crystal  symmetry  functional  colour CIELAB (L*)  colour CIELAB (a*)  colour CIELAB (b*)  colour CIELAB (C*)
Hf2TiAl  Pmma  r2SCAN  80  0.00  4  5